PBEsol run on FePdSb4 in P21/c, (010) surface, 6.4 Å film (remark: doubtful: the cells may differ in a second way, such as a distortion that only some of them made, so their differences needn't come from the stated change) finished: work function Φ = 4.5 eV
HSE06 run on TaRhAl2 (110) in P4/mmm, tetragonal, 4.1 Å slab finished: work function Φ = 4.3 eV
r2SCAN run on MgHf2Pt2 in P4/mbm, (201) surface, ending in Pt over Hf finished: work function Φ = 3.9 eV
r2SCAN run on HfZr4N (301) in C2/c, monoclinic finished: work function Φ = 3.1 eV
r2SCAN run on TiMo2B2 (201) in P4/mbm, tetragonal finished: work function Φ = 4.4 eV
r2SCAN run on Mg2Ir5GeB2 (110) in P4/mbm, tetragonal, a half-occupied layer of Ge termination above MgIr2 finished: work function Φ = 4.6 eV
r2SCAN run on MgNi2O4 (110) in I4_1/amd, tetragonal, 2 O termination above 2 Ni finished: work function Φ = 6.0 eV
r2SCAN run on CoNiInSb (100) in P2_1, monoclinic, 14.6 Å slab finished: work function Φ = 4.4 eV
r2SCAN run on CeCr2Si2C (102) in P4/mmm, tetragonal finished: work function Φ = 3.8 eV
r2SCAN run on Sc3GaN in Pm-3m, (100) surface, ending in ScGa over Sc2N finished: work function Φ = 3.3 eV
r2SCAN run on A15 W3Si in Pm-3n, (310) surface finished: work function Φ = 4.5 eV
r2SCAN run on La3Ni4P4O2 (1114) in I4/mmm, tetragonal, La (out of LaNi2P) termination above 2 O (out of LaO2), LaNi2P, P, La (out of LaNi2P) and LaO2 finished: work function Φ = 3.1 eV
r2SCAN run on Ir3Al5 (021) in C2/c, monoclinic finished: work function Φ = 4.1 eV
r2SCAN run on Ta8MoGa2Ge (031) in Cccm, orthorhombic finished: work function Φ = 3.9 eV
PBEsol run on Pt5Al (10-10) in P-62m, hexagonal, 12.4 Å slab finished: work function Φ = 5.4 eV
r2SCAN run on MnCoSn (001) in Cmcm, orthorhombic finished: work function Φ = 4.8 eV